Computed values

Ti2W2S3Te5 [P3m1, trigonal] by r2SCAN+rVV10 → volume of the unit cell 280.2 Å³, number of atoms in the cell 12
Pt [I4/mmm, tetragonal] by PET-OMAD-S (machine-learned potential) → volume of the unit cell (2 atoms) 30.33 Å³, volume per atom 15.17 Å³
ZnPdHf [Cmcm, orthorhombic] by r²SCAN → volume of the unit cell (Z = 4) 202.6 Å³
PtCs4CO3 [Cm, monoclinic] by r2SCAN+rVV10 → volume of the unit cell 463.3 Å³, number of formula units Z 2
vacancy-ordered double perovskite Rb2TeBr6 [Fm-3m, cubic] by GGA-PBEsol → volume of the unit cell (Z = 4) 1227 Å³
Au3AsSe4 [P-43m, cubic] by BEEF-vdW → volume of the unit cell (Z = 1) 219.1 Å³, volume per atom 27.39 Å³
IrKS2 [P3m1, trigonal] by PET-OMat-S (machine-learned potential) → volume of the unit cell 89.06 Å³, number of formula units Z 1, volume per atom 22.27 Å³
Hf4CsO7N [Cm, monoclinic] by r²SCAN → volume of the unit cell (26 atoms) 380.9 Å³, volume per atom 14.65 Å³
Pt3Te2Se [R32, rhombohedral] by r²SCAN → volume of the unit cell (hexagonal axes, Z = 6) 752.3 Å³
Ra2AgO3 [P42/mmc] by r²SCAN → volume of the unit cell 238.8 Å³, number of atoms in the cell 12
Y4ZnTe3 [Cmmm] by r2SCAN+rVV10 → volume of the unit cell (16 atoms) 451.0 Å³
zinc-blende SnC [F-43m, cubic] by GGA-PBE → volume of the unit cell 131.7 Å³, number of formula units Z 4